Calculated properties

Au2NdSi2 (I4/mmm) | r²SCAN | occupation n_5d per Nd atom 2.3 | barycentre of the filled part of the Nd 5d band referenced to the Fermi energy -2.96 eV | occupation n_5d per Au atom 9.6 | barycentre of the filled part of the Au 5d band referenced to the Fermi energy -5.72 eV | occupation n_3p per Si atom 3.1 | barycentre of the filled part of the Si 3p band referenced to the Fermi energy -4.14 eV
AlSrGe(10-10) surface (P-6m2), terminated by Al over Ge | r²SCAN | work function Φ 3.9 eV
AuPdYLa (F-43m) | r²SCAN | partial DOS of La 5d states at E_F per eV and La atom 0.82 | partial DOS of La 4f states at E_F per eV and La atom 0.12 | partial DOS of Y 4d states at E_F per eV and Y atom 0.90 | partial DOS of Pd 4d states at E_F per eV and Pd atom 0.22 | partial DOS of Au 5d states at E_F per eV and Au atom 0.10
GaSF (Pnnm), sheet, 4 layers | r2SCAN+D3(BJ) | direction-averaged hole mass m_h (harmonic mean) 5.539 m_e
MoTi3C4 (R-3m) | r²SCAN | bare conduction-electron plasma energy E_p 3.97 eV | lowest principal unscreened plasma frequency 3.85 eV | lowest bulk plasmon energy 12.31 eV | α_s (opaque sample) 47 % | fraction of daylight transmitted by a 10-nm-thick film 29 % | width of the hyperbolic region 0.00 eV
amorphous (HfO2)0.831(Ta2O5)0.093(ZrO2)0.077 | r2SCAN+rVV10 (remark: a learned potential made the glass; this method failed its lab check; its conductivities tend to be low) | κ_AF at 300 K 0.858 W m-1 K-1 | coefficient of thermal diffusivity at 300 K 0.339 mm²/s
YTaFe4 (F-43m) | r²SCAN | minimum Fe–Fe interatomic distance 2.51 Å | distance between the nearest tantalum and iron atoms 2.95 Å | distance between the nearest yttrium and iron atoms 2.95 Å
Ag3AsO4 (C2/c) | HSE06 with spin–orbit coupling | Seebeck coefficient at zero doping and T = 900 K -558 uV/K
BN/SnSe bilayer | HSE06 with r2SCAN's spin-orbit shift | theoretical band gap of SnSe 1.51 eV | theoretical band gap of BN 5.65 eV
In2Mg2Sr (I4/mmm) | r2SCAN+rVV10 | shear modulus of elasticity 15 GPa | elastic modulus (E) 41 GPa
GaPt3Ca3 (Cmcm) | r²SCAN | mean Bader effective charge Q_B of Ca 1.38 e | mean Bader effective charge Q_B of Pt -1.46 e | mean Bader effective charge Q_B of Ga 0.24 e
NiHg4F10 (C2/m) | r2SCAN+U shifted to the HSE06 gap | refractive index along the b axis at 589 nm 1.78 | refractive index for 589 nm light polarised at an angle of 36° to the a-axis 1.81 | index of refraction at 589 nm for light polarized 47° from the c-axis 1.83
SnIrBaGe (P4/nmm) | r²SCAN | germanium electric field gradient (V_zz) -2.65 ×10²¹ V/m² | η_Q(Ge) 0.00 | size of the Ge NMR quadrupolar coupling C_Q 12.5 MHz | highest ν_NQR(Ge) 2.09 MHz
Sn4Cu2In (R-3m) | r²SCAN | atomic volume 23 Å^3/atom
Sr3GeO (Pnma), thulium on the strontium site, site 4c at 0.01 0.25 0.06 | HSE (remark: 4f levels left out) | (+/0) CTL above the VBM 0.73 eV | (+/0) CTL below the CBM 0.00 eV
P-6m2 WN(0001) on R-3m Sr3V2O8(0001) | r2SCAN+rVV10 (remark: this method failed a lab check: work of separation) | work of separation (WoS) 1.09 J/m^2